[DFT-PBE] tetragonal Ru2Ir2Cu3Al7 [No. 99]: volume of the conventional unit cell (14 atoms) = 189.1 Å³
[PET-OMat-S (machine-learned potential)] BiTiO3 [Pm-3m]: volume of the conventional unit cell = 62.33 Å³, number of formula units Z = 1
[vdW-DF2] Na6AsPS4Se4 [P1]: volume of the conventional unit cell (16 atoms) = 406.2 Å³
[r2SCAN+rVV10] BaSrAgSb [F-43m]: volume of the conventional unit cell = 529.8 Å³, number of formula units Z = 4